Task: estimate the r2SCAN+rVV10 with HSE06 band edges result for C replacing As (CAs) in Sr₂MgAs₂ [Cmc2₁] (at (0, 0.17, 0.73), Wyckoff 4a).
Answer: number of unpaired spins in charge state 0 1 and number of unpaired spins in charge state -1 0.00

Task: estimate the r2SCAN with HSE06 band edges result for a Se-site vacancy (VSe) in ordered BeTe₀.₇₅Se₀.₂₅ [P4̄m2].
Answer: number of unpaired spins in charge state +2 0.00, number of unpaired spins in charge state +1 1, number of unpaired spins in charge state 0 0.00 and number of unpaired spins in charge state -2 0.00

Task: estimate the r2SCAN+rVV10 with HSE06 band edges result for Zr on Bi's site in bismuthinite (Bi2S3) [Pnma] (site 4c at 0.01 0.25 0.17) (remark: further charges may be stable).
Answer: number of unpaired spins in charge state +2 1, number of unpaired spins in charge state +1 0.00 and number of unpaired spins in charge state -1 0.00

Task: estimate the r2SCAN with HSE06 band edges result for interstitial B in Dy2O3 [Ia-3] (remark: further charges may be stable).
Answer: number of unpaired spins in charge state +3 0.00, number of unpaired spins in charge state +1 0.00, number of unpaired spins in charge state 0 1 and number of unpaired spins in charge state -1 0.00

Task: estimate the r2SCAN with HSE06 band edges result for a Zn-site vacancy (VZn) in monoclinic zinc diarsenide (Wyckoff 4e, x = 0.08, y = 0.25, z = 0.39) (remark: further charges may be stable).
Answer: number of unpaired spins in charge state 0 0.00, number of unpaired spins in charge state -1 1 and number of unpaired spins in charge state -2 0.00

Q: What does r2SCAN with HSE06 band edges give for As vacancy in As2O5 [P212121] (site 4a at 0.12 0.65 0.9) (remark: further charges may be stable)?
A: The number of unpaired spins in charge state +1 is 0.00, the number of unpaired spins in charge state 0 is 1, the number of unpaired spins in charge state -1 is 0.00, the number of unpaired spins in charge state -3 is 0.00 and the number of unpaired spins in charge state -4 is 1.

Q: What does r2SCAN with HSE06 band edges give for Sc on the Y site (ScY) in Y₃ScO₆ [Ia3̄]?
A: The number of unpaired spins in charge state +2 is 0.00, the number of unpaired spins in charge state +1 is 1, the number of unpaired spins in charge state 0 is 0.00 and the number of unpaired spins in charge state -1 is 1.

Q: What does r2SCAN with HSE06 band edges give for Rh vacancy in RhSbSe [P213]?
A: The number of unpaired spins in charge state +1 is 0.00, the number of unpaired spins in charge state 0 is 1, the number of unpaired spins in charge state -2 is 1 and the number of unpaired spins in charge state -3 is 0.00.

Q: What does r2SCAN with HSE06 band edges give for Co on Ag's site in Ag2O3 [Fdd2] (remark: further charges may be stable)?
A: The number of unpaired spins in charge state +1 is 3 and the number of unpaired spins in charge state 0 is 2.

Task: estimate the r2SCAN with HSE06 band edges result for Mn on Al's site in Ca3Al2Si3O12 [Ia-3d].
Answer: number of unpaired spins in charge state +1 3, number of unpaired spins in charge state 0 4 and number of unpaired spins in charge state -1 5

Q: What does r2SCAN+rVV10 with HSE06 band edges give for Li replacing Sr (LiSr) in Sr₄SbAsO [I4mm] (crystallographic site 4b, atomic coordinates (0, 0.5, 0.16)) (remark: further charges may be stable)?
A: The number of unpaired spins in charge state 0 is 1 and the number of unpaired spins in charge state -1 is 0.00.

Q: What does r2SCAN with HSE06 band edges give for Sn replacing Ga (SnGa) in MgGaF₅ [C222₁]?
A: The number of unpaired spins in charge state +1 is 0.00, the number of unpaired spins in charge state 0 is 1 and the number of unpaired spins in charge state -1 is 0.00.